First-principles data

Crystal, Symmetry, Functional, ε(0)
Ga1 O3 P1 Se1, P1, r²SCAN, 5.7